PET-OMat-S (machine-learned potential) run on InGaPSb [R3m] finished: volume of the conventional unit cell (hexagonal axes) = 337.7 Å³, number of formula units Z = 3
PET-OMAD-S (machine-learned potential) run on Hf2GaGe3 [R-3m] finished: unit-cell volume (hexagonal axes, Z = 3) = 315.5 Å³
r2SCAN run on Hf2Sn4Ta2O13 [P1] finished: volume of the unit cell = 308.1 Å³, number of formula units Z = 1
r2SCAN run on NbWTe4 [P-1] finished: unit cell volume = 325.2 Å³, number of atoms in the cell = 12, volume per atom = 27.10 Å³
PET-OMat-S (machine-learned potential) run on BeNaAgSiSe4 [I-4] finished: unit cell volume (16 atoms) = 377.2 Å³, volume per atom = 23.57 Å³
r2SCAN run on Hf6NiAlSb [P-6] finished: unit-cell volume = 179.8 Å³, number of formula units Z = 1, volume per atom = 19.98 Å³
PBEsol run on mawsonite (Cu6Fe2SnS8) (remark: not the ground state) finished: unit cell volume (17 atoms) = 291.3 Å³, volume per atom = 17.13 Å³
MACE-MPA-0 (machine-learned potential) run on Pb2LaNbO6 [I4/m] finished: unit cell volume = 314.8 Å³, number of atoms in the cell = 20
PBE run on Ga3P2N [Cc] finished: volume of the conventional unit cell (Z = 4) = 423.8 Å³, volume per atom = 17.66 Å³
r2SCAN+U run on FeV(PO4)2(OH)2 [P-1] finished: cell volume (16 atoms) = 162.7 Å³
r2SCAN run on AuSnSb [R3m] finished: unit cell volume (hexagonal axes, 27 atoms) = 683.1 Å³
r2SCAN run on B2 TiOs finished: unit cell volume = 29.24 Å³, number of formula units Z = 1